Calculations on a Si self-interstitial (Siᵢ) in SrSi₇N₁₀ (Pc) with DD-RSH-CAM yield a transition level above valence band (+4/+3) of 1.04 eV, a transition level below conduction band (+4/+3) of 5.29 eV, a transition level above valence band (+3/+2) of 1.54 eV, a transition level below conduction band (+3/+2) of 4.80 eV, a transition level above valence band (+2/+1) of 3.58 eV and a transition level below conduction band (+2/+1) of 2.75 eV.
With r²SCAN, we obtain for Ti2VSi6 (C222) a volume of 13.5 Å³ per atom.
Calculations on V₃IrGeSi₃ (R3) (using the Co₃IrGeSi₃ cell parameters) with PET-OMat-S (machine-learned potential) (remark: without LO-TO splitting) yield a top optical phonon of 515 cm⁻¹.
With r²SCAN, we obtain for ZrCuAl (Imma) (-3% axial strain in the [010] direction) a longest distance from Cu to its first shell of neighbours of 2.575 Å and a mean transverse strain of 0.631 %.
Calculations on Al(001) on Al-ended Ta2AlC(0001) (211 MAX structure) with r2SCAN+rVV10 (remark: this method failed its lab check) yield a work of separation of 2.53 J/m², a work of adhesion (at most twice the metal's surface energy) of 2.39 J/m² and a contact angle of 0 degrees.
Calculations on Fe₂Rh₅Ga (Pbam) with r²SCAN yield an energy of formation of -0.29 eV per atom.
Calculations on ordered Ga₀.₅Al₀.₅BO₃(011̄2) (R3̄) (half a layer of B₂O₂ termination above 2 O) with r²SCAN yield an outer atoms move out from slab middle (O) of -0.14 Å and an outer atoms move out from slab middle (B) of -0.54 Å.
With r2SCAN with spin–orbit coupling, we obtain for FeZrTe (F4̄3m) (remark: The undoped crystal's own electrons and holes change the coefficient by 10 μV/K or more up to 10¹⁸ per cm³ at 900 K, and the second set's often at heavier doping and lower temperature too. Those values hang on the gap, and on giving electrons and holes the same relaxation time. r2SCAN usually makes a gap too narrow. HSE06 gives these bands a gap of 1.77 eV) a undoped conductivity over relaxation time (900 K) of 0.011 ×10¹⁸ per Ω m s.
Calculations on SbHCl₆ (P1̄) with r2SCAN+rVV10 yield a distance to the next valence band of 0.17 eV.
Calculations on YFeSi₂ (P2₁/m) with r²SCAN yield a hydrostatic bulk modulus of 112 GPa.
Calculations on MgZr(PO₄)₂·4H₂O (P1̄) with r²SCAN (remark: without LO-TO splitting) yield a top optical phonon of 3773 cm⁻¹.
With r2SCAN+rVV10, we obtain for LiPb₂BiSe₄ (P2/m) a field gradient Vzz (Li) of 0.009 ×10²¹ V/m², a field gradient's asymmetry (Li) of 0.06, a quadrupole coupling size (Li) of 0.0086 MHz, a highest NQR line (Li) of 0.0043 MHz, a field gradient Vzz (Bi) of -16.1 ×10²¹ V/m² and a field gradient's asymmetry (Bi) of 0.05.